First-principles data

* GaAl₂As₃ (I4̄m2, tetragonal): DFT (PBEsol) unit cell volume (12 atoms) 275.9 Å³, volume per atom 22.99 Å³
* K₂AgCdBr₅ (Cmc2₁, orthorhombic): r2SCAN+rVV10 unit cell volume 1063 Å³, number of formula units Z 4
* Sr₅Sn₂Ge (I4/m, tetragonal): r2SCAN meta-GGA unit cell volume 1138 Å³, number of formula units Z 4, volume per atom 35.55 Å³
* Y3SiS2 (Immm): r2SCAN meta-GGA unit cell volume 271.4 Å³, number of formula units Z 2
* In4AuSb5 (Imm2): DFT (PBEsol) unit cell volume (Z = 2) 667.3 Å³
* ZnSiN₂ (P3m1, trigonal): DFT (PBE) unit cell volume 42.99 Å³, number of atoms in the cell 4
* Li₂Pd₃P (R3̄m, rhombohedral): r2SCAN meta-GGA unit cell volume (hexagonal axes) 272.7 Å³, number of formula units Z 3
* Sn₂Pb₅Si (Pmm2, orthorhombic): DFT (PBEsol) unit cell volume (8 atoms) 292.2 Å³
* CuZrN₂ (R3̄m, rhombohedral): MACE-MPA-0 (machine-learned potential) unit cell volume (hexagonal axes) 132.0 Å³, number of atoms in the cell 12, volume per atom 11.00 Å³
* SnIn2Te4 (R-3m): rVV10 unit cell volume (hexagonal axes) 691.8 Å³, number of atoms in the cell 21
* PbSi3C2Ge2 (P3m1): GFN1-xTB (tight binding) unit cell volume 138.8 Å³, number of atoms in the cell 8, volume per atom 17.35 Å³
* GaN (P3m1, trigonal): HSE06 hybrid DFT unit cell volume (16 atoms) 184.8 Å³, volume per atom 11.55 Å³
* LiGeP (R3m, rhombohedral): DFT (PBEsol) unit cell volume (hexagonal axes, Z = 3) 166.0 Å³, volume per atom 18.44 Å³
* RbICl2 (P63/mmc): SOGGA11 unit cell volume 457.9 Å³, number of atoms in the cell 8
* Li₂₄Mn₇Cr₅O₃₆ (P1, triclinic): r2SCAN+U unit cell volume 596.9 Å³, number of atoms in the cell 72
* ZnInPTe (R3m, rhombohedral): CAM-B3LYP unit cell volume (hexagonal axes, Z = 3) 324.4 Å³
* RbIn₃Cr₂O₈(OH)₆ (R3̄m, rhombohedral): r2SCAN meta-GGA unit cell volume (hexagonal axes) 960.2 Å³, number of formula units Z 3
* In₄NAs₃ (Pmm2, orthorhombic): HSE03 unit cell volume (Z = 1) 197.4 Å³
* Ga₄Al₃InAs₆Sb₂ (Cm, monoclinic): HSE06 hybrid DFT unit cell volume (32 atoms) 801.1 Å³, volume per atom 25.03 Å³
* Tl₂HgCd₂Te₄ (C2/c, monoclinic): r2SCAN+rVV10 unit cell volume (Z = 4) 1166 Å³
* Ni₂CoGe (F4̄3m, cubic): DFT (PBEsol) unit cell volume 175.2 Å³, number of atoms in the cell 16
* PdCoSi₄ (R3̄m, rhombohedral): r2SCAN meta-GGA unit cell volume (hexagonal axes, 36 atoms) 506.4 Å³, volume per atom 14.07 Å³
* Hf4SbN4Te (P2/m): r2SCAN meta-GGA unit cell volume (Z = 1) 163.6 Å³
* Rb4MnAs2S8 (P-1): r2SCAN+rVV10 unit cell volume 843.0 Å³, number of atoms in the cell 30, volume per atom 28.10 Å³